DFT (r2SCAN) predicts that Sr2PdPtO6 (space group #148) has an electron DOS effective mass of 9.3 m_e, a CB effective density of states at room temperature of 7.1e+20 cm⁻³, a CB1–CB2 separation of 0.02 eV, a hole effective mass of 2.5 m_e, a valence-band density-of-states effective mass of 4.1 m_e and a Nv at room temperature of 2.1e+20 cm⁻³. r2SCAN+U predicts that LaFeF6 (space group Fm-3m) has an electron DOS effective mass of 41 m_e, a CB effective density of states at room temperature of 6.7e+21 cm⁻³, an energy of the next same-spin conduction band above the lowest conduction band of 0.00 eV, a hole effective mass of 9.9 m_e, a valence-band density-of-states effective mass of 14 m_e and a Nv at room temperature of 1.3e+21 cm⁻³. r2SCAN+rVV10 gives C18H16O4 (space group #2) an electron DOS effective mass of 5.4 m_e, a CB effective density of states at room temperature of 3.2e+20 cm⁻³, a CB1–CB2 separation of 0.19 eV, a valence-band density-of-states effective mass of 15 m_e, a Nv at room temperature of 1.4e+21 cm⁻³ and an energy separation between the two highest valence bands of 0.28 eV. DFT (r2SCAN) gives MgCuP (space group #62) an electron DOS effective mass of 0.56 m_e, a CB effective density of states at room temperature of 1e+19 cm⁻³, a CB1–CB2 separation of 0.87 eV, a hole effective mass of 0.38 m_e, a valence-band density-of-states effective mass of 1.1 m_e and a Nv at room temperature of 2.8e+19 cm⁻³. DFT (r2SCAN) gives K2RaF4 (space group #141) an electron DOS effective mass of 0.52 m_e, a CB effective density of states at room temperature of 9.5e+18 cm⁻³, a CB1–CB2 separation of 1.87 eV, a hole effective mass of 2.4 m_e, a valence-band density-of-states effective mass of 12 m_e and a Nv at room temperature of 9.9e+20 cm⁻³. r2SCAN+rVV10 predicts that C6H4CuN4O2 (space group #14) has an electron DOS effective mass of 12 m_e, a CB effective density of states at room temperature of 1e+21 cm⁻³, an energy of the next same-spin conduction band above the lowest conduction band of 0.10 eV, a hole effective mass of 49 m_e, a valence-band density-of-states effective mass of 14 m_e and a Nv at room temperature of 1.4e+21 cm⁻³. r2SCAN+U gives Tl2CuMnCl6 (space group I4/m) an electron DOS effective mass of 2.9 m_e, a CB effective density of states at room temperature of 1.2e+20 cm⁻³, an energy of the next same-spin conduction band above the lowest conduction band of 3.71 eV, an absolute energy difference between the majority- and minority-spin conduction band edges of 3.08 eV, a hole effective mass of 0.89 m_e and a valence-band density-of-states effective mass of 1.0 m_e. r2SCAN+rVV10 gives C4H10ClN (space group Pnma) an electron DOS effective mass of 1.1 m_e, a CB effective density of states at room temperature of 2.7e+19 cm⁻³, a CB1–CB2 separation of 0.47 eV, a hole effective mass of 5.2 m_e, a valence-band density-of-states effective mass of 8.2 m_e and a Nv at room temperature of 5.9e+20 cm⁻³. DFT (r2SCAN) predicts that CaCuScSe3 (space group #11) has an electron DOS effective mass of 0.98 m_e, a CB effective density of states at room temperature of 2.4e+19 cm⁻³, a CB1–CB2 separation of 0.35 eV, a hole effective mass of 0.91 m_e, a valence-band density-of-states effective mass of 2.0 m_e and a Nv at room temperature of 7e+19 cm⁻³. DFT (r2SCAN) gives Na2PH (space group #63) an electron DOS effective mass of 0.38 m_e, a CB effective density of states at room temperature of 5.9e+18 cm⁻³, a CB1–CB2 separation of 0.25 eV, a hole effective mass of 1.6 m_e, a valence-band density-of-states effective mass of 2.6 m_e and a Nv at room temperature of 1.1e+20 cm⁻³. DFT (r2SCAN) predicts that GeB2S4 (space group Cccm) has an electron DOS effective mass of 1.4 m_e, a CB effective density of states at room temperature of 4e+19 cm⁻³, a CB1–CB2 separation of 0.06 eV, a hole effective mass of 0.59 m_e, a valence-band density-of-states effective mass of 1.6 m_e and a Nv at room temperature of 5.3e+19 cm⁻³. DFT (r2SCAN) predicts that ScIrF6 (space group #148) has an electron DOS effective mass of 9.1 m_e, a CB effective density of states at room temperature of 6.9e+20 cm⁻³, a CB1–CB2 separation of 0.00 eV, a hole effective mass of 12 m_e, a valence-band density-of-states effective mass of 21 m_e and a Nv at room temperature of 2.4e+21 cm⁻³. DFT (r2SCAN) gives La3O4At (space group #123) an electron DOS effective mass of 1.4 m_e, a CB effective density of states at room temperature of 4.1e+19 cm⁻³, a CB1–CB2 separation of 0.84 eV, a hole effective mass of 2.8 m_e, a valence-band density-of-states effective mass of 5.9 m_e and a Nv at room temperature of 3.6e+20 cm⁻³. r2SCAN+U predicts that Na3Co(AsO4)(CO3) (space group P21) has an electron DOS effective mass of 12 m_e, a CB effective density of states at room temperature of 1e+21 cm⁻³, an energy of the next same-spin conduction band above the lowest conduction band of 0.00 eV, a valence-band density-of-states effective mass of 19 m_e, a Nv at room temperature of 2e+21 cm⁻³ and a splitting between the top valence band and the next same-spin band of 0.03 eV. r2SCAN+rVV10 predicts that C11H12NO5P (space group #4) has an electron DOS effective mass of 4.8 m_e, a CB effective density of states at room temperature of 2.6e+20 cm⁻³, a CB1–CB2 separation of 0.11 eV, a hole effective mass of 35 m_e, a valence-band density-of-states effective mass of 21 m_e and a Nv at room temperature of 2.3e+21 cm⁻³. r2SCAN+rVV10 predicts that tetragonal K2SnCl6 has an electron DOS effective mass of 0.60 m_e, a CB effective density of states at room temperature of 1.2e+19 cm⁻³, a CB1–CB2 separation of 0.82 eV, a hole effective mass of 2.6 m_e, a valence-band density-of-states effective mass of 5.6 m_e and a Nv at room temperature of 3.4e+20 cm⁻³. r2SCAN+U+rVV10 predicts that FeF3 (space group R-3) has an electron DOS effective mass of 33 m_e, a CB effective density of states at room temperature of 4.8e+21 cm⁻³, an energy of the next same-spin conduction band above the lowest conduction band of 0.01 eV, a hole effective mass of 17 m_e, a valence-band density-of-states effective mass of 17 m_e and a Nv at room temperature of 1.7e+21 cm⁻³. DFT (r2SCAN) gives YBiO4 (space group #13) an electron DOS effective mass of 0.42 m_e, a CB effective density of states at room temperature of 6.8e+18 cm⁻³, a CB1–CB2 separation of 1.58 eV, a hole effective mass of 3.2 m_e, a valence-band density-of-states effective mass of 3.6 m_e and a Nv at room temperature of 1.7e+20 cm⁻³. r2SCAN+rVV10 predicts that CuInSiTe4 (space group #82) has an electron DOS effective mass of 0.88 m_e, a CB effective density of states at room temperature of 2.1e+19 cm⁻³, a CB1–CB2 separation of 0.00 eV, a hole effective mass of 0.54 m_e, a valence-band density-of-states effective mass of 1.0 m_e and a Nv at room temperature of 2.6e+19 cm⁻³. DFT (r2SCAN) predicts that CsNO2 (space group #152) has an electron DOS effective mass of 12 m_e, a CB effective density of states at room temperature of 1e+21 cm⁻³, a CB1–CB2 separation of 0.06 eV, a hole effective mass of 5.4 m_e, a valence-band density-of-states effective mass of 5.4 m_e and a Nv at room temperature of 3.1e+20 cm⁻³. DFT (r2SCAN) predicts that MgGa2O4 (space group #8) has an electron DOS effective mass of 0.30 m_e, a CB effective density of states at room temperature of 4.1e+18 cm⁻³, a CB1–CB2 separation of 0.61 eV, a hole effective mass of 6.2 m_e, a valence-band density-of-states effective mass of 10 m_e and a Nv at room temperature of 8.1e+20 cm⁻³. r2SCAN+U+rVV10 predicts that Cs2AgCrI6 (space group #225) has an electron DOS effective mass of 0.69 m_e, a CB effective density of states at room temperature of 1.4e+19 cm⁻³, an energy of the next same-spin conduction band above the lowest conduction band of 0.52 eV, a hole effective mass of 1.1 m_e, a valence-band density-of-states effective mass of 4.1 m_e and a Nv at room temperature of 2e+20 cm⁻³. r2SCAN+rVV10 predicts that Na2ThTe3 (space group #12) has an electron DOS effective mass of 0.87 m_e, a CB effective density of states at room temperature of 2e+19 cm⁻³, a CB1–CB2 separation of 0.28 eV, a hole effective mass of 1.4 m_e, a valence-band density-of-states effective mass of 3.9 m_e and a Nv at room temperature of 1.9e+20 cm⁻³. r2SCAN+rVV10 gives DyAg(C2O4)(SO4)·H2O (space group #12) an electron DOS effective mass of 9.5 m_e, a CB effective density of states at room temperature of 7.3e+20 cm⁻³, a CB1–CB2 separation of 0.03 eV, a hole effective mass of 3.2 m_e, a valence-band density-of-states effective mass of 7.7 m_e and a Nv at room temperature of 5.4e+20 cm⁻³.